Compound; Symmetry; Case; Theory; Remark; Result
YAP (yttrium orthoaluminate); -; Y_Al center; r2SCAN with HSE06 band edges; further charges may be stable; emission FWHM at 300 K for electron capture in charge state +1 0.78 eV
bixbyite scandia; -; Mg_i center; DD-RSH-CAM; further charges may be stable; photoluminescence linewidth at 300 K for recombination of a valence-band hole with the defect in charge state +1 0.69 eV
orthorhombic antimony sulfide; -; Al_Sb center, 4c lattice site at (0.35, 0.25, 0.97) in reduced coordinates; r2SCAN+rVV10 with HSE06 band edges; further charges may be stable; photoluminescence linewidth at 300 K for recombination of a valence-band hole with the defect in charge state -2 0.45 eV
orthorhombic MgCoBO4; Pnma, No. 62; Si_B center; r2SCAN with HSE06 band edges; -; photoluminescence linewidth at 300 K for recombination of a valence-band hole with the defect in charge state 0 0.51 eV
orthorhombic scandium tungstate; -; vanadium dopant on a scandium site; r2SCAN with HSE06 band edges; -; emission FWHM at 300 K for electron capture in charge state +1 0.66 eV
tetragonal ordered Cd0.5Zn0.5GeP2; I-4, No. 82; H_i center; r2SCAN with HSE06 band edges; -; photoluminescence linewidth at 300 K for recombination of a valence-band hole with the defect in charge state -1 0.29 eV
orthorhombic ordered W0.5Mo0.5S2; Amm2, No. 38; Re_Mo center; r2SCAN+rVV10 with HSE06 band edges; -; photoluminescence linewidth at 300 K for recombination of a valence-band hole with the defect in charge state 0 0.23 eV
triclinic Sr2BiV3O11; P-1, No. 2; Vac_O center, 2i site at (0.47, 0.66, 0.41); r2SCAN with HSE06 band edges; further charges may be stable; photoluminescence linewidth at 300 K for recombination of a valence-band hole with the defect in charge state +1 0.73 eV
columbite-type magnesium metavanadate; Pbcn, No. 60; Vac_O center, 8d: 0.08, 0.12, 0.6; r2SCAN with HSE06 band edges; further charges may be stable; photoluminescence linewidth at 300 K for recombination of a valence-band hole with the defect in charge state +1 0.60 eV
tetragonal La2Ag2O2TeSe; P4mm, No. 99; Zr_La center, site multiplicity 1, Wyckoff letter b, coordinates 0.5, 0.5, 0.6; r2SCAN with HSE06 band edges; -; photoluminescence linewidth at 300 K for recombination of a valence-band hole with the defect in charge state 0 0.35 eV
tetragonal magnesium orthotitanate; -; V_Ti center; r2SCAN with HSE06 band edges; further charges may be stable; emission FWHM at 300 K for electron capture in charge state -2 0.56 eV
cubic ordered Mg0.25Zn0.75S; P-43m, No. 215; Ni_Mg center; r2SCAN with HSE06 band edges; -; photoluminescence linewidth at 300 K for recombination of a valence-band hole with the defect in charge state -1 0.30 eV
ordered AgGaTe0.5S1.5; No. 5; substitutional thulium impurity at the silver site; r2SCAN with HSE06 band edges; further charges may be stable; photoluminescence linewidth at 300 K for recombination of a valence-band hole with the defect in charge state 0 0.42 eV
monoclinic CsSi(P2O7)F; P21, No. 4; S_F center; r2SCAN with HSE06 band edges; further charges may be stable; photoluminescence linewidth at 300 K for recombination of a valence-band hole with the defect in charge state -1 0.68 eV
tetragonal ordered Mg0.8Cd0.2S; I-4m2, No. 119; V_Cd center; r2SCAN with HSE06 band edges; -; emission FWHM at 300 K for electron capture in charge state -1 0.44 eV
alpha-PbO2-type germania; -; Si_Ge center; r2SCAN with HSE06 band edges; -; emission FWHM at 300 K for electron capture in charge state +1 0.72 eV